Calculated properties

formula & symmetry & method & result \\
\hline
monoclinic AuPS$_4$ & C2/c, monoclinic & r2SCAN & cell volume 682.8 Å³; number of formula units Z 4 \\
tetragonal TiRuNi$_2$ & P4/mmm, tetragonal & MACE-MPA-0 (machine-learned potential) & cell volume 50.94 Å³; number of formula units Z 1; volume per atom 12.74 Å³ \\
tetragonal La$_2$Pt$_6$GeB & I4mm, tetragonal & r2SCAN & cell volume (Z = 2) 364.8 Å³ \\
monoclinic ScTaCl$_8$ & P2, monoclinic & PBE+D3(BJ) & cell volume 262.6 Å³; number of formula units Z 1 \\